Simulation summary

CsMn(CN)3 in Fm-3m by r2SCAN, from the optical spectrum → intraband plasma frequency 1.79 eV
La$_3$Cu$_2$Ge$_4$ in No. 12 by r2SCAN, from the optical spectrum → intraband plasma frequency 2.68 eV
Sc$_4$SbSeBr$_4$ in No. 156 by r2SCAN, from the optical spectrum → intraband plasma frequency 2.24 eV
K2TlW2Mo2O12 in P-4m2 by r2SCAN, from the optical spectrum → intraband plasma frequency 4.71 eV
Ti$_4$GeN$_3$ in No. 194 by r2SCAN, from the optical spectrum → intraband plasma frequency 4.33 eV
Sr$_2$TiWN$_4$ in No. 99 by r2SCAN, from the optical spectrum → intraband plasma frequency 3.44 eV
Li$_3$Nb$_4$VO$_{12}$ in No. 1 by r2SCAN, from the optical spectrum → intraband plasma frequency 1.12 eV
Zr$_9$Re$_4$P in No. 194 by r2SCAN, from the optical spectrum → intraband plasma frequency 1.95 eV
Ni$_2$Al$_5$Te$_2$ in No. 164 by r2SCAN, from the optical spectrum → intraband plasma frequency 2.92 eV
Cu$_2$In$_9$O$_2$N$_6$ in No. 119 by r2SCAN, from the optical spectrum → intraband plasma frequency 2.80 eV
NbSe$_4$ in No. 124 by r2SCAN, from the optical spectrum → intraband plasma frequency 2.84 eV
AgSbTe2 in R-3m by r2SCAN+rVV10, from the optical spectrum → intraband plasma frequency 2.78 eV